corundum-type V2O3 was studied in DFT (r2SCAN) (remark: other calculations of this phase find no net moment), where its M_tot per f.u. equals 4.00 Bohr magnetons.
Zn4Ta2O9 (space group P-3c1) was studied in DFT (r2SCAN), where its M_tot per f.u. equals 0.00 Bohr magnetons.
Within r2SCAN+rVV10, UK3Se4 (space group P2/c, monoclinic) is found to have a M_tot per f.u. of 0.00 Bohr magnetons.
Co3Be7Si2 (space group I4/mmm) was studied in DFT (r2SCAN), where its M_tot per f.u. equals 0.00 Bohr magnetons.
Within DFT (r2SCAN), Ba2GeSiP4 (space group C2, monoclinic) is found to have a M_tot per f.u. of 0.00 Bohr magnetons.
Within r2SCAN+rVV10, NdAuAs2 (space group Cmme) (remark: 4f moments left out) is found to have a M_tot per f.u. of 0.00 Bohr magnetons.
Within SCAN, Cs2As3 (space group Fmmm, orthorhombic) is found to have a M_tot per f.u. of 0.00 Bohr magnetons.
Co6Pd2Sn3Sb (space group Pmm2) was studied in vdW-DF-cx (remark: another spin order may be lower), where its M_tot per f.u. equals 4.63 Bohr magnetons.
Hg2SrBaO4 (space group C2/m, monoclinic) was studied in r2SCAN+rVV10, where its M_tot per f.u. equals 0.00 Bohr magnetons.
hematite (Fe2O3) was studied in optB86b-vdW (remark: doubtful: the cells may be in different spin or electronic states, so their differences needn't come from the stated change; other calculations of this phase find no net moment), where its M_tot per f.u. equals 6.62 Bohr magnetons.
Within v2-sregTM, GaCoF6 (space group R-3) (remark: another spin order may be lower) is found to have a M_tot per f.u. of 4.0 Bohr magnetons.
Pd3CoB2 (space group Fmm2, orthorhombic) was studied in DFT-PBEsol (remark: another spin order may be lower), where its M_tot per f.u. equals 1.13 Bohr magnetons.
Within DFT (r2SCAN), Ir4YCa2Ge4 (space group I-42m, tetragonal) is found to have a M_tot per f.u. of 0.00 Bohr magnetons.
Within hybrid DFT (HSE06), TiSnO4 (space group I-4m2) is found to have a M_tot per f.u. of 0.00 Bohr magnetons.
Within DFT (r2SCAN), Ru3ZrB (space group Pm-3m, cubic) is found to have a M_tot per f.u. of 0.00 Bohr magnetons.
Within r2SCAN+rVV10, CdYbFrTe3 (space group Cmcm, orthorhombic) is found to have a M_tot per f.u. of 0.00 Bohr magnetons.
Within DFT (r2SCAN), ZrIr4Be (space group P4/nmm) is found to have a M_tot per f.u. of 0.00 Bohr magnetons.
Within HSE06+D3, Li2NH2Br (space group Pmmn, orthorhombic) is found to have a M_tot per f.u. of 0.00 Bohr magnetons.
Within HSEsol, hexagonal InN is found to have a M_tot per f.u. of 0.00 Bohr magnetons.
Hf2CSe MAX phase was studied in r2SCAN+rVV10, where its M_tot per f.u. equals 0.00 Bohr magnetons.
Within DFT-PBEsol, Pt3Rh2Cr (space group Cm, monoclinic) (remark: another spin order may be lower) is found to have a M_tot per f.u. of 0.56 Bohr magnetons.
GeV2S4 (space group P-3m1) was studied in DFT (r2SCAN), where its M_tot per f.u. equals 0.00 Bohr magnetons.
Within SCAN+rVV10, IrRb2ClBr5 (space group I4mm, tetragonal) is found to have a M_tot per f.u. of 1.00 Bohr magnetons.
Within r2SCAN+D3(BJ), VZrHfS6 (space group Cm, monoclinic) (remark: another spin order may be lower) is found to have a M_tot per f.u. of 1.00 Bohr magnetons.